Computed values

CHGNet 0.3.0 (machine-learned potential) run on GaNbO4 in C2/m finished: volume of the unit cell (Z = 4) = 312.7 Å³